DFT results

Task: estimate the GGA-PBEsol result for Al5Co3GeRu3 [Cmm2, #35] (superlattice with 1/1 periodicity).
Answer: average bond length from Ru to its 8 closest atoms 2.547 Å